Computed values

Formula & Symmetry & System & Theory & Band gap in the paramagnetic state (DMFT optics) [eV] & R(5000 nm) from DMFT [%] & DMFT-calculated linear absorption coefficient for 5000 nm light [per μm] & Conductivity spectral weight from 0 to 0.5 eV in DMFT, normalised to its band-theory value [%] & Share of incident solar energy absorbed by a flat surface in DMFT [%] & DMFT luminous transmittance of a 10 nm thick metallic film [%] \\
\hline
KCoAs & P4/nmm, #129 & double counting: fixed, bands: r2scan, kelvin: 600, wavelength: 5000 & r2SCAN+DMFT at 600 K with no U on the anions and a fixed double counting & 0.0 & 75 & 25.6 & 94 & 58 & 63 \\